Simulation summary

* HfWN₂ (P-6), +1.6% biaxial strain in the (10-10) plane, other dimensions held: GGA-PBEsol density of states N(E) averaged over approximately EF ± 0.4 eV 0.177 states/eV per atom, elastic strain energy 12.78 meV/atom, avg. in-plane stress (+ = tension) 11.08 GPa
* TaSn2 (I4/mcm): r²SCAN-L density of states N(E) averaged over approximately EF ± 0.4 eV 0.562 states/eV per atom